First-principles data

Task: estimate the r²SCAN result for B2 TiOs.
Answer: product λ⟨ω²⟩ of EPC constant and mean square phonon frequency 69 meV² and r2SCAN logarithmically averaged phonon energy ħω_log 25.1 meV

Q: What does GGA-PBEsol give for La<sub>2</sub>NBr (P6<sub>3</sub>/mmc)?
A: The product λ⟨ω²⟩ of EPC constant and mean square phonon frequency is 91 meV² and the ω<sub>ln</sub> is 18.5 meV.

Q: What does GGA-PBEsol give for LiCaCu2As2 (P-3m1)?
A: The product λ⟨ω²⟩ of EPC constant and mean square phonon frequency is 96 meV², the ω<sub>ln</sub> is 13.6 meV and the μ₀H_c(0 K) is 0 mT.

Q: What does GGA-PBEsol give for A15 Mo3Al (Pm-3n)?
A: The product λ⟨ω²⟩ of EPC constant and mean square phonon frequency is 206 meV² and the ω<sub>ln</sub> is 24.8 meV.

Q: What does GGA-PBEsol give for Hf<sub>2</sub>TlC MAX phase?
A: The product λ⟨ω²⟩ of EPC constant and mean square phonon frequency is 153 meV² and the ω<sub>ln</sub> is 17.6 meV.